First-principles data

With DFT (r2SCAN), we obtain for Mg4Zr13O30 [P-1, triclinic] a volume of 11.7 Å³ per atom. Calculations on n-type carriers in CuAuAl2Te4 [I-4, tetragonal] with r²SCAN with spin–orbit coupling yield a Seebeck coefficient at 900 K (doping 1e+18 per cm³) of -449 μV/K, a Seebeck coefficient at 900 K (doping 1e+19 per cm³) of -277 μV/K and a Seebeck coefficient at 900 K (doping 1e+20 per cm³) of -193 μV/K. Calculations on CoIr [R-3m, rhombohedral] with DFT (r2SCAN) yield a largest spin moment within a sphere of 2.01 μB. Calculations on CeUPu2N4 [P2/m, monoclinic] with DFT (r2SCAN) yield a site moments (Ce) of 0.36 μB and a site moments (U) of -0.99 μB.